Simulation summary

Compound	Symmetry	System	Method	Remark	Result	expt.
elpasolite-type Cs₂NaAlF₆	-	+1% equibiaxial strain in (001)	HSE06	-	density 4.353 g/cm³; mean distance to the nearest neighbour 2.146 Å; shortest distance from Al to its first shell of neighbours 1.837 Å; longest distance from Al to its first shell of neighbours 1.839 Å; strain normal to the (001) plane -1.364 %	-
Li2Ti2Ni2GaAl	P-4m2	-	r²SCAN	-	electrons per atom (filled shells, Ga 4p) 3.0; band centre from the valence band top (filled shells, Ga 4p) -2.22 eV; electrons per atom (filled shells, Al 3p) 2.9; band centre from the valence band top (filled shells, Al 3p) -2.13 eV	-
MgTi₃V₅O₁₆	P1	(001) face, 2 O (out of 3 O) termination above O	r²SCAN	-	work function 5.9 eV	-
TaN	R-3m	-	r²SCAN	-	formation energy -1.3 eV per atom	TaN (phase not stated): formation enthalpy = -58.2 kcal/mol (298 K)
KPrS₂	R3̄m	-	r2SCAN+rVV10	-	bulk modulus 44 GPa	-
NaAlZr2O6	Pmm2	-	SevenNet-l3i5+D3(BJ) (machine-learned potential)	without LO-TO splitting	highest zone-center phonon frequency 758 cm⁻¹	-
YAG (Y3Al5O12)	Ia-3d	W on Y's site	HSE06	-	transition level above valence band (+3/+2) 1.35 eV; transition level below conduction band (+3/+2) 4.96 eV; transition level above valence band (+2/+1) 2.85 eV; transition level below conduction band (+2/+1) 3.46 eV; transition level above valence band (+1/0) 4.59 eV; transition level below conduction band (+1/0) 1.72 eV	-
Ta₂Nb₃C₄	C2/m	-	r²SCAN	-	reflectance (450 nm) 49 %; reflectance (550 nm) 51 %; reflectance (633 nm) 55 %; reflectance (650 nm) 56 %	-
KCaVBr₆	C2/c	-	HSE06	-	theoretical band gap 2.7 eV	-
SrNb₂O₄	Pbcm	-	r²SCAN	-	formation energy -2.9 eV per atom	-
CaZrBi	I4/mmm	-	r2SCAN+rVV10	-	formation energy -0.7 eV per atom	-
KAuI₂Br₂	P2₁/c	-	r2SCAN+rVV10	-	field gradient Vzz (K) 1.24 ×10²¹ V/m²; field gradient's asymmetry (K) 0.37; quadrupole coupling size (K) 1.81 MHz; highest NQR line (K) 0.927 MHz; field gradient Vzz (I) 81.7 ×10²¹ V/m²; field gradient's asymmetry (I) 0.09	-